Simulation summary

Task: estimate the r2SCAN+rVV10 result for rhombohedral Cd$_4$TeS$_3$ [R3m].
Answer: conduction-band density-of-states effective mass 0.12 m_e, conduction-band effective DOS at 300 K 9.9e+17 per cm³, energy offset of the second conduction band from the first 1.24 eV, effective mass of holes 0.73 m_e, hole DOS effective mass 2.0 m_e and valence band effective density of states N$_v$ at 300 K 7e+19 per cm³

Q: What does r²SCAN give for orthorhombic GaCa$_2$NaF$_8$ [Cmmm]?
A: The conduction-band density-of-states effective mass is 0.60 m_e, the conduction-band effective DOS at 300 K is 1.2e+19 per cm³, the energy offset of the second conduction band from the first is 2.22 eV, the effective mass of holes is 15 m_e, the hole DOS effective mass is 22 m_e and the valence band effective density of states N$_v$ at 300 K is 2.6e+21 per cm³.

Q: What does r2SCAN+U give for KFe(HPO3)2 [P63mc]?
A: The conduction-band density-of-states effective mass is 12 m_e, the conduction-band effective DOS at 300 K is 1e+21 per cm³, the splitting between the lowest CB and the next like-spin CB is 0.00 eV, the effective mass of holes is 2.0 m_e, the hole DOS effective mass is 3.7 m_e and the valence band effective density of states N$_v$ at 300 K is 1.8e+20 per cm³.

Task: estimate the r2SCAN+rVV10 result for Sr3SbAs [Pmmn].
Answer: conduction-band density-of-states effective mass 0.56 m_e, conduction-band effective DOS at 300 K 1.1e+19 per cm³, energy offset of the second conduction band from the first 0.32 eV, effective mass of holes 0.88 m_e, hole DOS effective mass 1.6 m_e and valence band effective density of states N$_v$ at 300 K 5.2e+19 per cm³

Q: What does r²SCAN give for cubic Zn$_4$B$_6$O$_{13}$ [I$\bar{4}$3m]?
A: The conduction-band density-of-states effective mass is 0.64 m_e, the conduction-band effective DOS at 300 K is 1.3e+19 per cm³, the energy offset of the second conduction band from the first is 3.74 eV, the effective mass of holes is 4.6 m_e, the hole DOS effective mass is 14 m_e and the valence band effective density of states N$_v$ at 300 K is 1.3e+21 per cm³.

Task: estimate the r2SCAN+rVV10 result for TbErNCl3 [C2/m].
Answer: conduction-band density-of-states effective mass 1.5 m_e, conduction-band effective DOS at 300 K 4.8e+19 per cm³, energy offset of the second conduction band from the first 1.46 eV, effective mass of holes 2.3 m_e, hole DOS effective mass 7.9 m_e and valence band effective density of states N$_v$ at 300 K 5.6e+20 per cm³

Task: estimate the r²SCAN result for monoclinic TaLi$_2$O$_3$ [C2/m].
Answer: conduction-band density-of-states effective mass 3.1 m_e, conduction-band effective DOS at 300 K 1.4e+20 per cm³, energy offset of the second conduction band from the first 0.76 eV, effective mass of holes 1.9 m_e, hole DOS effective mass 2.3 m_e and valence band effective density of states N$_v$ at 300 K 9e+19 per cm³

Task: estimate the r2SCAN+U result for monoclinic CrNa$_2$Cl$_6$ [P2$_1$/c].
Answer: conduction-band density-of-states effective mass 2.3 m_e, conduction-band effective DOS at 300 K 9e+19 per cm³, splitting between the lowest CB and the next like-spin CB 0.13 eV, E$_{CBM}$(opposite spin) − E$_{CBM}$ 2.25 eV, effective mass of holes 6.4 m_e and hole DOS effective mass 6.7 m_e

Task: estimate the r²SCAN result for cubic ErRb$_3$F$_6$ [Fm$\bar{3}$m].
Answer: conduction-band density-of-states effective mass 0.53 m_e, conduction-band effective DOS at 300 K 9.8e+18 per cm³, energy offset of the second conduction band from the first 2.55 eV, effective mass of holes 2.0 m_e, hole DOS effective mass 32 m_e and valence band effective density of states N$_v$ at 300 K 4.5e+21 per cm³

Task: estimate the r2SCAN+rVV10 result for rhombohedral Hg$_2$LiKBr$_6$ [R$\bar{3}$].
Answer: conduction-band density-of-states effective mass 0.53 m_e, conduction-band effective DOS at 300 K 9.6e+18 per cm³, energy offset of the second conduction band from the first 0.62 eV, effective mass of holes 1.8 m_e, hole DOS effective mass 5.8 m_e and valence band effective density of states N$_v$ at 300 K 3.5e+20 per cm³

Q: What does r²SCAN give for SrBe3O4 [P-62c]?
A: The conduction-band density-of-states effective mass is 0.51 m_e, the conduction-band effective DOS at 300 K is 9.1e+18 per cm³, the energy offset of the second conduction band from the first is 0.57 eV, the effective mass of holes is 2.0 m_e, the hole DOS effective mass is 3.3 m_e and the valence band effective density of states N$_v$ at 300 K is 1.5e+20 per cm³.

Task: estimate the r²SCAN result for cubic SnNiLuLi [F$\bar{4}$3m].
Answer: conduction-band density-of-states effective mass 4.2 m_e, conduction-band effective DOS at 300 K 2.1e+20 per cm³, energy offset of the second conduction band from the first 1.18 eV, effective mass of holes 0.30 m_e, hole DOS effective mass 1.7 m_e and valence band effective density of states N$_v$ at 300 K 5.4e+19 per cm³

Q: What does r²SCAN give for tetragonal AlHg$_2$CuS$_4$ [I$\bar{4}$]?
A: The conduction-band density-of-states effective mass is 0.12 m_e, the conduction-band effective DOS at 300 K is 9.9e+17 per cm³, the energy offset of the second conduction band from the first is 1.67 eV, the effective mass of holes is 1.2 m_e, the hole DOS effective mass is 2.3 m_e and the valence band effective density of states N$_v$ at 300 K is 8.6e+19 per cm³.

Task: estimate the r2SCAN+U+rVV10 result for RbYFeBr6 [C2].
Answer: conduction-band density-of-states effective mass 19 m_e, conduction-band effective DOS at 300 K 2e+21 per cm³, splitting between the lowest CB and the next like-spin CB 0.22 eV, hole DOS effective mass 15 m_e, valence band effective density of states N$_v$ at 300 K 1.4e+21 per cm³ and E(VB) − E(VB−1) in the spin channel of the valence-band maximum 0.34 eV

Q: What does r²SCAN give for Rb2SrCuF6 [I4/mmm]?
A: The conduction-band density-of-states effective mass is 32 m_e, the conduction-band effective DOS at 300 K is 4.6e+21 per cm³, the splitting between the lowest CB and the next like-spin CB is 2.92 eV, the hole DOS effective mass is 29 m_e, the valence band effective density of states N$_v$ at 300 K is 4e+21 per cm³ and the E(VB) − E(VB−1) in the spin channel of the valence-band maximum is 0.72 eV.

Task: estimate the r2SCAN+rVV10 result for orthorhombic lithium borohydride monoammoniate (Li(NH$_3$)BH$_4$) [Pnma].
Answer: conduction-band density-of-states effective mass 0.77 m_e, conduction-band effective DOS at 300 K 1.7e+19 per cm³, energy offset of the second conduction band from the first 0.22 eV, effective mass of holes 4.6 m_e, hole DOS effective mass 7.7 m_e and valence band effective density of states N$_v$ at 300 K 5.3e+20 per cm³

Task: estimate the r²SCAN result for monoclinic K$_2$AgC$_2$O$_6$ [C2/m].
Answer: conduction-band density-of-states effective mass 7.0 m_e, conduction-band effective DOS at 300 K 4.6e+20 per cm³, splitting between the lowest CB and the next like-spin CB 3.87 eV, effective mass of holes 0.52 m_e, hole DOS effective mass 4.9 m_e and valence band effective density of states N$_v$ at 300 K 2.7e+20 per cm³

Q: What does r2SCAN+rVV10 give for LiBr3 [R-3m]?
A: The conduction-band density-of-states effective mass is 0.88 m_e, the conduction-band effective DOS at 300 K is 2.1e+19 per cm³, the energy offset of the second conduction band from the first is 3.83 eV, the effective mass of holes is 1.9 m_e, the hole DOS effective mass is 5.4 m_e and the valence band effective density of states N$_v$ at 300 K is 3.1e+20 per cm³.

Q: What does r²SCAN give for monoclinic AcCN$_2$Cl [P2$_1$/m]?
A: The conduction-band density-of-states effective mass is 3.2 m_e, the conduction-band effective DOS at 300 K is 1.4e+20 per cm³, the energy offset of the second conduction band from the first is 0.44 eV, the effective mass of holes is 1.4 m_e, the hole DOS effective mass is 2.5 m_e and the valence band effective density of states N$_v$ at 300 K is 1e+20 per cm³.

Q: What does r²SCAN give for triclinic silver dichromate (Ag$_2$Cr$_2$O$_7$) [P$\bar{1}$]?
A: The conduction-band density-of-states effective mass is 6.0 m_e, the conduction-band effective DOS at 300 K is 3.7e+20 per cm³, the energy offset of the second conduction band from the first is 0.03 eV, the effective mass of holes is 5.5 m_e, the hole DOS effective mass is 6.5 m_e and the valence band effective density of states N$_v$ at 300 K is 4.2e+20 per cm³.

Q: What does r²SCAN give for tetragonal Bi$_2$YO$_4$At [P4/mmm]?
A: The conduction-band density-of-states effective mass is 0.20 m_e, the conduction-band effective DOS at 300 K is 2.3e+18 per cm³, the energy offset of the second conduction band from the first is 2.02 eV, the effective mass of holes is 0.51 m_e, the hole DOS effective mass is 2.6 m_e and the valence band effective density of states N$_v$ at 300 K is 1.1e+20 per cm³.

Q: What does r2SCAN+rVV10 give for CsCl3 [Pnma]?
A: The conduction-band density-of-states effective mass is 17 m_e, the conduction-band effective DOS at 300 K is 1.8e+21 per cm³, the energy offset of the second conduction band from the first is 0.00 eV, the effective mass of holes is 3.2 m_e, the hole DOS effective mass is 4.9 m_e and the valence band effective density of states N$_v$ at 300 K is 2.7e+20 per cm³.

Q: What does r²SCAN give for monoclinic Na$_2$Mg(SO$_4$)$_2$·4H$_2$O [P2$_1$/c]?
A: The conduction-band density-of-states effective mass is 0.53 m_e, the conduction-band effective DOS at 300 K is 9.6e+18 per cm³, the energy offset of the second conduction band from the first is 1.21 eV, the effective mass of holes is 47 m_e, the hole DOS effective mass is 29 m_e and the valence band effective density of states N$_v$ at 300 K is 3.9e+21 per cm³.

Q: What does r2SCAN+rVV10 give for monoclinic Nb$_2$PbTl$_2$O$_7$ [C2/m]?
A: The conduction-band density-of-states effective mass is 2.2 m_e, the conduction-band effective DOS at 300 K is 8.1e+19 per cm³, the energy offset of the second conduction band from the first is 0.00 eV, the effective mass of holes is 0.67 m_e, the hole DOS effective mass is 1.2 m_e and the valence band effective density of states N$_v$ at 300 K is 3.2e+19 per cm³.

Q: What does r²SCAN give for alpha-cristobalite-type beryllium fluoride?
A: The conduction-band density-of-states effective mass is 0.67 m_e, the conduction-band effective DOS at 300 K is 1.4e+19 per cm³, the energy offset of the second conduction band from the first is 3.03 eV, the effective mass of holes is 6.6 m_e, the hole DOS effective mass is 5.7 m_e and the valence band effective density of states N$_v$ at 300 K is 3.4e+20 per cm³.

Task: estimate the r²SCAN result for huntite-type erbium aluminum borate.
Answer: conduction-band density-of-states effective mass 4.9 m_e, conduction-band effective DOS at 300 K 2.7e+20 per cm³ and energy offset of the second conduction band from the first 0.49 eV

Task: estimate the r²SCAN result for LiCu2BP2O8(OH)2 [C2/c].
Answer: conduction-band density-of-states effective mass 8.3 m_e, conduction-band effective DOS at 300 K 6e+20 per cm³, splitting between the lowest CB and the next like-spin CB 0.00 eV, E$_{CBM}$(opposite spin) − E$_{CBM}$ 3.45 eV, effective mass of holes 5.6 m_e and hole DOS effective mass 3.6 m_e

Q: What does r2SCAN+rVV10 give for trigonal SnHg$_3$O$_2$F$_6$ [P$\bar{3}$m1]?
A: The conduction-band density-of-states effective mass is 0.63 m_e, the conduction-band effective DOS at 300 K is 1.3e+19 per cm³, the energy offset of the second conduction band from the first is 4.02 eV, the effective mass of holes is 4.0 m_e, the hole DOS effective mass is 4.4 m_e and the valence band effective density of states N$_v$ at 300 K is 2.3e+20 per cm³.

Q: What does r²SCAN give for SrDy₂CuO₅ (strontium dysprosium copper oxide) [Pnma]?
A: The conduction-band density-of-states effective mass is 12 m_e, the conduction-band effective DOS at 300 K is 1.1e+21 per cm³, the splitting between the lowest CB and the next like-spin CB is 0.00 eV, the effective mass of holes is 14 m_e, the hole DOS effective mass is 14 m_e and the valence band effective density of states N$_v$ at 300 K is 1.4e+21 per cm³.

Task: estimate the r²SCAN result for monoclinic BiBaBS$_4$ [C2/m].
Answer: conduction-band density-of-states effective mass 4.8 m_e, conduction-band effective DOS at 300 K 2.6e+20 per cm³, energy offset of the second conduction band from the first 0.07 eV, effective mass of holes 1.1 m_e, hole DOS effective mass 1.5 m_e and valence band effective density of states N$_v$ at 300 K 4.4e+19 per cm³

Q: What does r2SCAN+U give for monoclinic Mo$_2$FeAgO$_8$ [C2/c]?
A: The conduction-band density-of-states effective mass is 7.7 m_e, the conduction-band effective DOS at 300 K is 5.4e+20 per cm³, the splitting between the lowest CB and the next like-spin CB is 0.00 eV, the effective mass of holes is 26 m_e, the hole DOS effective mass is 13 m_e and the valence band effective density of states N$_v$ at 300 K is 1.2e+21 per cm³.

Task: estimate the r2SCAN+rVV10 result for triclinic C$_{32}$H$_{30}$N$_4$O$_4$ [P$\bar{1}$].
Answer: conduction-band density-of-states effective mass 12 m_e, conduction-band effective DOS at 300 K 1e+21 per cm³, energy offset of the second conduction band from the first 0.00 eV, effective mass of holes 34 m_e, hole DOS effective mass 12 m_e and valence band effective density of states N$_v$ at 300 K 1e+21 per cm³